According to DFT-r2SCAN, rock-salt CaO (Fm-3m) has a specific heat at 300 K of 0.762 J/(g K).
At the r2SCAN+U level, Mn3O4 (I41/amd) shows a specific heat at 300 K of 0.595 J/(g K).